Simulation summary

With PET-OMat-S (machine-learned potential), we obtain for Ca3Ga2As4 (C2/c) a conventional cell volume (Z = 4) of 895.9 Å³ and a volume per atom of 24.89 Å³. With r2SCAN, we obtain for Be3Sn2P4Se (I-4m2) a conventional cell volume (20 atoms) of 390.2 Å³. Calculations on Sr4Sn2Sb3P (Cm) with HSE06 yield a conventional cell volume of 665.9 Å³ and a number of atoms in the cell of 20. Calculations on CaLiPb (I4/mmm) with r2SCAN yield a conventional cell volume of 324.7 Å³ and a number of formula units Z of 4. With HSEsol, we obtain for Li10Mg4MoN8 (I-4m2) a conventional cell volume of 467.8 Å³, a number of formula units Z of 2 and a volume per atom of 10.17 Å³. Calculations on rock-salt NaF (Fm-3m) with PBEsol yield a conventional cell volume of 98.69 Å³ and a number of formula units Z of 4. Calculations on AuCu3-type YIn3 (Pm-3m) with PBE yield a conventional cell volume (Z = 1) of 99.50 Å³ and a volume per atom of 24.87 Å³. Calculations on Sc6CuIn5 (Cmmm) with r2SCAN yield a conventional cell volume (24 atoms) of 514.6 Å³ and a volume per atom of 21.44 Å³. Calculations on Sr5Ca3N4Se (Cm) with PBEsol yield a conventional cell volume of 646.1 Å³ and a number of atoms in the cell of 26. With PET-OMAD-S (machine-learned potential), we obtain for Y2PtCu (Amm2) a conventional cell volume of 169.2 Å³ and a number of formula units Z of 2. With r²SCAN+rVV10, we obtain for Ca4SbCl5 (C2/m) a conventional cell volume (20 atoms) of 583.2 Å³. With PBEsol, we obtain for VMo4 (R-3m) a conventional cell volume (hexagonal axes) of 222.4 Å³, a number of formula units Z of 3 and a volume per atom of 14.83 Å³. Calculations on K5CuSb2 (R-3m) with r2SCAN yield a conventional cell volume (hexagonal axes) of 858.7 Å³, a number of formula units Z of 3 and a volume per atom of 35.78 Å³. With HSE06, we obtain for TiIr (Cmcm) a conventional cell volume of 235.9 Å³ and a number of atoms in the cell of 16. Calculations on YAl3N4 (Pm-3m) with r2SCAN yield a conventional cell volume (Z = 1) of 82.83 Å³. With PBE, we obtain for EuW2B6 (Immm) a conventional cell volume (18 atoms) of 190.4 Å³ and a volume per atom of 10.58 Å³. With r²SCAN+rVV10, we obtain for ThRuBe (P-6m2) a conventional cell volume (Z = 1) of 55.29 Å³ and a volume per atom of 18.43 Å³. With LDA, we obtain for AlPSe (P21/m) a conventional cell volume of 142.3 Å³ and a number of formula units Z of 2. Calculations on Fe6Co2PdNi (P4mm) with EAM (force field) (remark: doubtful: it relaxed to a cell whose proportions differ from the given one's by over 8%) yield a conventional cell volume of 118.2 Å³ and a number of atoms in the cell of 10. Calculations on YThFeCo3Al2 (Pmma) with r2SCAN yield a conventional cell volume of 280.3 Å³, a number of atoms in the cell of 16 and a volume per atom of 17.52 Å³. Calculations on Fe2S3 (Cmc21) with r2SCAN yield a conventional cell volume (Z = 4) of 431.0 Å³. Calculations on NbAl (Cmmm) with PET-OMAD-S (machine-learned potential) yield a conventional cell volume (4 atoms) of 65.71 Å³ and a volume per atom of 16.43 Å³. Calculations on Sr3LaCo2Ta2O12 (P1) with r²SCAN+U yield a conventional cell volume of 506.0 Å³ and a number of atoms in the cell of 40. Calculations on Cu2InGaTe4 (I-4) with r²SCAN+rVV10 yield a conventional cell volume of 453.6 Å³ and a number of atoms in the cell of 16. With r2SCAN, we obtain for ScTaO4 (I41/a) a conventional cell volume (24 atoms) of 262.9 Å³. With optB88-vdW, we obtain for SrPbTe2 (P4/mmm) a conventional cell volume (4 atoms) of 145.5 Å³. Calculations on Mn2CoNi5 (Pmmm) with PBEsol yield a conventional cell volume (Z = 1) of 85.35 Å³. Calculations on Ga3AlBi3N (Pmm2) with PET-OMat-S (machine-learned potential) yield a conventional cell volume of 200.7 Å³, a number of formula units Z of 1 and a volume per atom of 25.09 Å³. With r²SCAN+rVV10, we obtain for GeTa4Te4 (Ibam) a conventional cell volume (36 atoms) of 963.4 Å³. Calculations on Rb2Ag2ZrSe4 (C222) with r2SCAN yield a conventional cell volume of 548.1 Å³ and a number of atoms in the cell of 18. Calculations on InGa4AlNP5 (Cm) with PBEsol yield a conventional cell volume (24 atoms) of 462.5 Å³. With SevenNet-0 (machine-learned potential), we obtain for RuAgRh2 (P3m1) a conventional cell volume (4 atoms) of 60.26 Å³.